Calculated properties

With r2SCAN+rVV10, we obtain for zirconium silicon selenide (001) on a bismuth germanate (100) substrate (remark: this method failed a lab check: work of separation) a work of interfacial separation of 0.574 J/m².